compound  space group  functional  remark  result
chalcopyrite AgGaTe₂  -  GGA-PBEsol  -  unit cell volume 477.2 Å³; number of atoms in the cell 16; volume per atom 29.82 Å³
HfZnP  Pm  r2SCAN+rVV10  -  unit cell volume (78 atoms) 1306 Å³
Al₄GeHfO₁₀  Amm2  GGA-PBEsol  -  unit cell volume (32 atoms) 336.1 Å³
CrFe₃Rh₄  P4/mmm  r²SCAN  -  unit cell volume (Z = 1) 108.5 Å³
Ba₂PdZn₇  P4̄m2  r²SCAN  -  unit cell volume 216.7 Å³; number of atoms in the cell 10
K₂B₄O₇  P1̄  AM05  -  unit cell volume 637.0 Å³; number of atoms in the cell 52; volume per atom 12.25 Å³
MgIn₂Te₄  Ama2  MACE-MPA-0 (machine-learned potential)  -  unit cell volume 1030 Å³; number of formula units Z 4
Mg₂CuSn  P4/mmm  r2SCAN+SOC  -  unit cell volume 77.04 Å³; number of atoms in the cell 4
Sr2SnS4  Ama2  r²SCAN  -  unit cell volume 765.5 Å³; number of atoms in the cell 28; volume per atom 27.34 Å³
vacancy-ordered double perovskite Cs₂HfCl₆  -  r²SCAN  -  unit cell volume (Z = 4) 1144 Å³
GeCO4  I-4  GGA-PBEsol  -  unit cell volume 132.2 Å³; number of atoms in the cell 12
Nb₂O₅  Pmmn  GGA-PBEsol  -  unit cell volume (14 atoms) 194.1 Å³
HgZnSe₂  P3m1  vdW-DF-cx  -  unit cell volume 321.0 Å³; number of formula units Z 3
Ba₂F₅  Ibam  optB88-vdW  -  unit cell volume 488.0 Å³; number of atoms in the cell 28
Au2CuInSb  P3m1  r²SCAN  -  unit cell volume (5 atoms) 102.1 Å³
Ti₂OF₅  Imm2  SevenNet-l3i5 (machine-learned potential)  -  unit cell volume (Z = 2) 238.2 Å³; volume per atom 14.89 Å³
Si2O3(SO4)  C2  r2SCAN0  -  unit cell volume 258.0 Å³; number of atoms in the cell 20
SnTe  R3̄m  optPBE-vdW  -  unit cell volume (hexagonal axes, Z = 6) 432.3 Å³
Rh₃Bi₁₄  Fddd  r2SCAN+rVV10  -  unit cell volume (136 atoms) 3820 Å³
1T-LiTiS₂  -  r²SCAN  -  unit cell volume (4 atoms) 64.56 Å³
GdBi₃O₆  Pa3̄  r2SCAN+rVV10  -  unit cell volume 1364 Å³; number of atoms in the cell 80; volume per atom 17.05 Å³
BaFe(AsO₄)₂  C2/m  r2SCAN+U  -  unit cell volume 339.8 Å³; number of formula units Z 2
Ta₃NbO₁₀  P1  GGA-PBEsol  -  unit cell volume 167.6 Å³; number of formula units Z 1
LuYAg2  Fm-3m  r²SCAN  -  unit cell volume 367.7 Å³; number of atoms in the cell 16; volume per atom 22.98 Å³
Sn₃Se₂Te  P3̄m1  r2SCAN+rVV10  -  unit cell volume (6 atoms) 170.6 Å³
Zr₃CoPtNiAl₃  P6̄  GGA-PBEsol  -  unit cell volume (9 atoms) 144.7 Å³
2H-CuAlO₂  P6₃/mmc  AM05  -  unit cell volume (Z = 2) 79.59 Å³; volume per atom 9.949 Å³
Mn5CoSn6  Immm  HSE  doubtful  unit cell volume (Z = 2) 520.5 Å³
Ba₂CoUO₆  Fm3̄m  r2SCAN+U  -  unit cell volume (Z = 4) 591.2 Å³
FeP  Cmcm  AM05  -  unit cell volume 85.33 Å³; number of atoms in the cell 8
Mn₃B  Cmcm  r²SCAN  -  unit cell volume (Z = 4) 172.2 Å³
V₂Co₃Pt  Cmmm  GGA-PBEsol  doubtful: it relaxed to a cell whose proportions differ from the given one's by over 8%  unit cell volume (12 atoms) 139.4 Å³